First-principles data

DFT-r2SCAN run on rhombohedral ordered Mg₀.₅Cd₀.₅Te (R3m) finished: net moment = 0.00 μB per atom
DFT-PBEsol run on Ni2CoGaO6 (R3), +1% biaxial strain in the (0001) plane finished: net moment = 0.20 μB per atom
r2SCAN+rVV10 run on monoclinic Ag1 Al1 Se1 Te1 (Cc) finished: net moment = 0.00 μB per atom
DFT-r2SCAN run on cubic B1 Li2 Pd3 (P4₁32) finished: net moment = 0.00 μB per atom